HISS gives a (100)-oriented tetragonal cuprous oxide surface (P4_32_12) (3.7 Å thick layer) (remark: doubtful: a label or description may not fit the structure that was computed) a calculated lowest direct bandgap of 1.950 eV. Experiment gives bulk Cu2O (cubic, Pn-3m) a band gap of 2.17 eV (298 K).

HSE06 predicts that monoclinic zinc tantalate (C2) (biaxially strained by -1.2% in the (001) plane) has a calculated lowest direct bandgap of 5.752 eV. As measured, unstrained ZnTa2O6 (Pbcn) has a band gap of 4.36 eV.